PBE predicts that Ba$_{2}$ZnF$_{6}$ in P$\bar{3}$m1 has a magnetic moment per atom of 0.00 Bohr magnetons per atom. optB86b-vdW predicts that BiCdSe$_{2}$I in C2/m has a magnetic moment per atom of 0.00 Bohr magnetons per atom.